PET-OMat-S (machine-learned potential) predicts that Pb2CuReO6 (Fm-3m, cubic) has a volume of the unit cell of 528.4 Å³ and a number of formula units Z of 4.
MACE-MPA-0 (machine-learned potential) gives PdCuAsO (P4/nmm) a volume of the unit cell (Z = 2) of 137.1 Å³ and a volume per atom of 17.14 Å³.
DFT-r2SCAN gives La2Mg3N4 (P2_1/m, monoclinic) a volume of the unit cell (Z = 2) of 279.0 Å³.
rVV10 predicts that CuAlSe2 (R3m) has a volume of the unit cell (hexagonal axes) of 274.4 Å³ and a number of formula units Z of 3.
DFT-r2SCAN gives Zr4Co2In5 (P2/m, monoclinic) a volume of the unit cell (Z = 1) of 223.3 Å³ and a volume per atom of 20.30 Å³.
SevenNet-l3i5 (machine-learned potential) gives Au2Cu (Cmcm, orthorhombic) a volume of the unit cell (Z = 4) of 194.1 Å³ and a volume per atom of 16.17 Å³.
DFT-r2SCAN gives Li2AuF5 (C2/m, monoclinic) a volume of the unit cell (Z = 4) of 463.0 Å³.
optB86b-vdW gives Sn2SiGe3 (P3m1) a volume of the unit cell (6 atoms) of 162.1 Å³ and a volume per atom of 27.02 Å³.
r2SCAN+rVV10 predicts that Ac3Pb4 (Cmcm, orthorhombic) has a volume of the unit cell (28 atoms) of 995.1 Å³.
DFT-HSE06 predicts that InGeSb (P63mc) has a volume of the unit cell of 160.7 Å³, a number of atoms in the cell of 6 and a volume per atom of 26.78 Å³.
PET-OMat-S (machine-learned potential) gives zinc-blende GaN a volume of the unit cell (Z = 4) of 94.05 Å³ and a volume per atom of 11.76 Å³.
DFT-r2SCAN predicts that Ruddlesden-Popper Sr2ZrO4 (I4/mmm, tetragonal) has a volume of the unit cell of 216.4 Å³ and a number of atoms in the cell of 14.
DFT-r2SCAN predicts that Zn5SSe3Te (Imm2, orthorhombic) has a volume of the unit cell (20 atoms) of 463.4 Å³.
DFT-PBEsol gives ZrNb2C2 (Immm, orthorhombic) a volume of the unit cell (10 atoms) of 138.3 Å³.
MACE-MPA-0 (machine-learned potential) gives NiZrO3 (R-3, rhombohedral) a volume of the unit cell (hexagonal axes, 30 atoms) of 354.7 Å³ and a volume per atom of 11.82 Å³.
DFT-HSE06 gives Sr4Li4CuAg3O8 (Pm, monoclinic) a volume of the unit cell (20 atoms) of 302.2 Å³.
r2SCAN+rVV10 predicts that BaAgBiTe3 (P21/m) has a volume of the unit cell of 409.8 Å³, a number of formula units Z of 2 and a volume per atom of 34.15 Å³.
WC gives Hf2ZrTaN4 (I-4m2) a volume of the unit cell of 181.0 Å³ and a number of atoms in the cell of 16.
PET-OMat-S (machine-learned potential) predicts that MgHg2S3 (Imm2, orthorhombic) has a volume of the unit cell (12 atoms) of 306.7 Å³.
CHGNet 0.3.0+D3(BJ) (machine-learned potential) gives LaYO3 (P3m1) a volume of the unit cell (Z = 1) of 74.76 Å³.
DFT-PBE predicts that K2NiBi2 (Cmcm, orthorhombic) has a volume of the unit cell of 678.2 Å³ and a number of formula units Z of 4.
DFT-PBE gives Cs2Pb2F3I3 (Pmm2, orthorhombic) a volume of the unit cell (Z = 1) of 422.5 Å³ and a volume per atom of 42.25 Å³.
DFT-PBEsol gives ScMnNi2 (P4/mmm, tetragonal) (remark: doubtful: it relaxed to a cell whose proportions differ from the given one's by over 8%) a volume of the unit cell (4 atoms) of 52.38 Å³.
r2SCAN+rVV10 gives Cs2PbAs2S6 (P-3m1) a volume of the unit cell of 323.7 Å³ and a number of formula units Z of 1.